First-principles data

Sb(0001) on top of olivine-structured BeAl2O4(101) / r²SCAN+rVV10 with HSE06 band edges / electron barrier height 5.24 eV
amorphous Sc0.8Si0.2O0.97N0.42 deposited on GaN / r²SCAN with hybrid band edges (remark: a learned potential made the glass; this method failed a lab check: barrier for electrons) / conduction band offset (CBO, Sc0.8Si0.2O0.97N0.42 relative to GaN) 1.516 eV
YIn on a Si(111) substrate / r²SCAN with HSE06 band edges (remark: this method failed its lab check) / electron barrier height 0.35 eV / hole barrier height 0.77 eV
Er5Si3 on a Si(111) substrate / r²SCAN with HSE06 band edges (remark: 4f levels left out) / electron barrier height 0.303 eV / hole barrier height 0.816 eV
NiSi on a CdS(000-1) substrate / r²SCAN with HSE06 band edges (remark: this method failed a lab check: a barrier's change between two contacts on one III–V crystal; this method failed a lab check: a barrier's change between two nitrides or other such compounds on Si or Ge) / electron barrier height 0.588 eV / hole barrier height 1.58 eV
P63/mmc Re(10-10) on C2/m Al2O3(100) / r²SCAN+rVV10 with HSE06 band edges (remark: this method failed a lab check: a barrier's change between two metals on one substrate) / electron barrier height 2.19 eV / hole barrier height 4.44 eV
ScFe2 on a Ge(100) substrate / r²SCAN with HSE06 band edges (remark: this method failed its lab check) / electron barrier height 0.31 eV / hole barrier height 0.35 eV
Ge(100) with a NdZn(100) overlayer / r²SCAN+rVV10 with HSE06 band edges (remark: this method failed a lab check: a barrier's change between two metals on one substrate; 4f levels left out) / electron barrier height 0.31 eV / hole barrier height 0.36 eV
NbSi2 on a ZnS(110) substrate / r²SCAN with HSE06 band edges (remark: this method failed a lab check: a barrier's change between two contacts on one III–V crystal; this method failed a lab check: a barrier's change between two nitrides or other such compounds on Si or Ge) / electron barrier height 1.29 eV / hole barrier height 2.07 eV
VNi2Ga on a GaN(000-1) substrate / r²SCAN with HSE06 band edges (remark: this method failed its lab check) / electron barrier height 0.86 eV / hole barrier height 2.29 eV
Fm-3m YSb(100) on I41/amd HfSiO4(110) / r²SCAN+rVV10 with HSE06 band edges (remark: this method failed a lab check: a barrier's change between two metals on one substrate) / electron barrier height 2.16 eV / hole barrier height 5.13 eV
CdTe(110) with an As(0001) overlayer / r²SCAN+rVV10 with HSE06 band edges (remark: this method failed a lab check: a barrier's change between two metals on one substrate) / electron barrier height 0.25 eV / hole barrier height 1.04 eV
Gd2O3(110) with a NbAs(103) overlayer / r²SCAN+rVV10 with HSE06 band edges (remark: this method failed a lab check: a barrier's change between two metals on one substrate; 4f levels left out) / electron barrier height 1.98 eV / hole barrier height 3.41 eV
P4/mmm NbRu(101) on Pm-3m SrTiO3(110) / r²SCAN+rVV10 with HSE06 band edges (remark: this method failed a lab check: a barrier's change between two metals on one substrate) / electron barrier height 0.13 eV / hole barrier height 3.20 eV
Te(10-10) with a Mg(10-11) overlayer / r²SCAN+rVV10 with HSE06 band edges (remark: this method failed a lab check: a barrier's change between two metals on one substrate) / electron barrier height 0.161 eV / hole barrier height 0.251 eV
SiC(110) [F-43m] with a Ta2N(10-10) overlayer / r²SCAN+rVV10 with HSE06 band edges (remark: this method failed a lab check: a barrier's change between two metals on one substrate) / electron barrier height 0.88 eV / hole barrier height 1.34 eV
ZrTe2/ML HfS2 junction / r²SCAN+rVV10 with HSE06 band edges (remark: this method failed a lab check: a barrier's change between two contacts, against spectra) / electron barrier height 0.293 eV / hole barrier height 1.76 eV
ScB2 on a Ga2AsSb(001) substrate / r²SCAN with HSE06 band edges (remark: this method failed its lab check) / electron barrier height 0.12 eV / hole barrier height 0.30 eV
Cs2PbCl6(100) with a MoSi2(001) overlayer / r²SCAN+rVV10 with HSE06 band edges (remark: this method failed a lab check: a barrier's change between two metals on one substrate) / electron barrier height 0.460 eV / hole barrier height 1.96 eV
FeP2(001) with a Zr(0001) overlayer / r²SCAN+rVV10 with HSE06 band edges (remark: this method failed a lab check: a barrier's change between two metals on one substrate) / electron barrier height 0.736 eV / hole barrier height 0.878 eV
S-doped MoSi2(110)/Si(001) interface (S on Si site), 1.12×10¹⁴ cm⁻² / r²SCAN (remark: a lone dopant may differ; an idealized interface; this method failed its lab check) / electron injection barrier at the contact 0.28 eV / Schottky barrier height to p-type material, φ_Bp 0.50 eV
rhombohedral InSe(0001) with a Nb3Ge(111) overlayer / r²SCAN+rVV10 with HSE06 band edges (remark: this method failed a lab check: a barrier's change between two metals on one substrate) / electron barrier height 0.77 eV / hole barrier height 0.36 eV
Ge-doped Er3Si5(11-21)/Si(001) interface (Ge on Si site), 1.69×10¹⁴ cm⁻² / HSE06 (remark: an idealized interface; the same calculation in r2SCAN failed its lab check) / electron injection barrier at the contact 0.77 eV / Schottky barrier height to p-type material, φ_Bp 0.38 eV
cubic SrZrO3(110) with a Nb3S4(10-10) overlayer / r²SCAN+rVV10 with HSE06 band edges (remark: this method failed a lab check: a barrier's change between two metals on one substrate) / electron barrier height 1.08 eV / hole barrier height 3.77 eV